Q: What does r²SCAN+rVV10 give for TiSnSe3 [Pnma]?
A: The formation energy is -0.96 eV/atom.

Task: estimate the r²SCAN+rVV10 result for a cubic ZrC(100)/trigonal BaMg2Sb2(0001) junction, lattice match 2 (remark: this method failed a lab check: work of separation).
Answer: ideal work of separation (W_sep) 1.15 J/m2